SrNiCuIn (R3m); r²SCAN; electric field gradient (EFG) Vzz at indium nuclei 21.7 ×10²¹ V/m²; EFG asymmetry (In) 0.00; magnitude of e²qQ/h at the In site 404 MHz; highest ν_NQR(In) 67.4 MHz
Rh2Y3Si3 (Cmcm); r²SCAN; electric field gradient (EFG) Vzz at rhodium nuclei 4.98 ×10²¹ V/m²; EFG asymmetry (Rh) 0.79
Fr2TaSCl5 (I4mm); r2SCAN+rVV10; electric field gradient (EFG) Vzz at francium nuclei -4.16 ×10²¹ V/m²; EFG asymmetry (Fr) 0.88; electric field gradient (EFG) Vzz at tantalum nuclei -21.7 ×10²¹ V/m²; EFG asymmetry (Ta) 0.00; magnitude of e²qQ/h at the Ta site 1663 MHz; highest ν_NQR(Ta) 356 MHz
Mn4Zn3YO12 (Im-3); r2SCAN+U; electric field gradient (EFG) Vzz at yttrium nuclei 0.00 ×10²¹ V/m²; electric field gradient (EFG) Vzz at zinc nuclei 16.3 ×10²¹ V/m²; EFG asymmetry (Zn) 0.12; magnitude of e²qQ/h at the Zn site 48.1 MHz; highest ν_NQR(Zn) 14.4 MHz; electric field gradient (EFG) Vzz at manganese nuclei -1.02 ×10²¹ V/m²
C6H6ClNO2 (P2_1/c); r2SCAN+rVV10; electric field gradient (EFG) Vzz at nitrogen nuclei -3.83 ×10²¹ V/m²; EFG asymmetry (N) 0.80; magnitude of e²qQ/h at the N site 1.89 MHz; highest ν_NQR(N) 1.79 MHz; electric field gradient (EFG) Vzz at chlorine nuclei 35.9 ×10²¹ V/m²; EFG asymmetry (Cl) 0.04
Sn5SbSe4 (I4/m); r2SCAN+rVV10; electric field gradient (EFG) Vzz at antimony nuclei 16.6 ×10²¹ V/m²; EFG asymmetry (Sb) 0.00; magnitude of e²qQ/h at the Sb site 218 MHz; highest ν_NQR(Sb) 65.3 MHz; electric field gradient (EFG) Vzz at selenium nuclei -2.52 ×10²¹ V/m²; EFG asymmetry (Se) 0.32
Zn2AuAgSr (Imm2); r²SCAN; electric field gradient (EFG) Vzz at strontium nuclei 2.61 ×10²¹ V/m²; EFG asymmetry (Sr) 0.57; magnitude of e²qQ/h at the Sr site 19.3 MHz; highest ν_NQR(Sr) 3.13 MHz; electric field gradient (EFG) Vzz at silver nuclei -2.64 ×10²¹ V/m²; EFG asymmetry (Ag) 0.36
Y3Mg3PtZn2 (P-62m); r²SCAN; electric field gradient (EFG) Vzz at yttrium nuclei -2.54 ×10²¹ V/m²; electric field gradient (EFG) Vzz at magnesium nuclei 0.65 ×10²¹ V/m²; EFG asymmetry (Mg) 0.05; magnitude of e²qQ/h at the Mg site 3.13 MHz; highest ν_NQR(Mg) 0.938 MHz